First-principles data

Formula & Symmetry & System & Theory & Remark & Result \\
\hline
AgCuIn2Se4 & I-42m & electrons & r2SCAN + spin-orbit coupling & The undoped crystal's own electrons and holes change the coefficient by 10 μV/K or more up to 10¹⁸ per cm³ at 300 K, up to 10¹⁹ at 600 K and up to 10¹⁹ at 900 K, and the second set's often at heavier doping and lower temperature too. Those values hang on the gap, and on giving electrons and holes the same relaxation time. r2SCAN usually makes a gap too narrow. HSE06 gives these bands a gap of 0.59 eV & Seebeck coefficient α for a doping density of 1e+18/cm³ at 300 K -86 μV/K; Seebeck coefficient α for a doping density of 1e+19/cm³ at 300 K -50 μV/K \\
NaLaMgTeO6 & P21/m & electrons & HSE06 + spin-orbit coupling & - & Seebeck coefficient α for a doping density of 1e+18/cm³ at 300 K -402 μV/K; Seebeck coefficient α for a doping density of 1e+19/cm³ at 300 K -212 μV/K; Seebeck coefficient α for a doping density of 1e+20/cm³ at 300 K -68 μV/K \\